Calculated properties

| crystal | symmetry | method | remark | result |
|---|---|---|---|---|
| B5P2AsBiSb | P1, No. 1 | PET-MAD-S 1.6 (machine-learned potential) | - | cell volume V (10 atoms) 146.8 Å³ |
| Hf4CrZn3 | P4/mmm, No. 123 | DFT (r2SCAN) | - | cell volume V 140.6 Å³; number of formula units Z 1 |
| Al2CS | P-4m2, No. 115 | PET-OMat-S (machine-learned potential) | - | cell volume V 61.90 Å³; number of formula units Z 1; volume per atom 15.47 Å³ |
| TiWC2 | P4/mmm, No. 123 | DFT-PBE | - | cell volume V 40.96 Å³; number of formula units Z 1; volume per atom 10.24 Å³ |
| Nb2Mn3Mo | R-3m, No. 166 | DFT (r2SCAN) | doubtful | cell volume V (hexagonal axes) 264.5 Å³; number of atoms in the cell 18; volume per atom 14.70 Å³ |
| ordered AgZnIn0.5Ga0.5 | Pm, No. 6 | hybrid DFT (HSE06) | - | cell volume V 109.4 Å³; number of atoms in the cell 6; volume per atom 18.24 Å³ |
| alpha-Ti | - | DFT-PBE | - | cell volume V (2 atoms) 34.59 Å³; volume per atom 17.29 Å³ |
| HgGa2 | Fm-3m, No. 225 | DFT-PBEsol | - | cell volume V (Z = 4) 261.2 Å³; volume per atom 21.77 Å³ |
| AgInGeSe4 | I-4, No. 82 | DFT-PBEsol | - | cell volume V 355.8 Å³; number of formula units Z 2 |
| SnGeO2 | P4/nmm, No. 129 | rev-vdW-DF2 | - | cell volume V 129.1 Å³; number of formula units Z 2; volume per atom 16.13 Å³ |
| LiAgSn | P63/mmc, No. 194 | MACE-MPA-0 (machine-learned potential) | - | cell volume V (Z = 2) 120.2 Å³; volume per atom 20.04 Å³ |
| PaN2 | Fm-3m, No. 225 | DFT (r2SCAN) | - | cell volume V (Z = 4) 159.8 Å³; volume per atom 13.32 Å³ |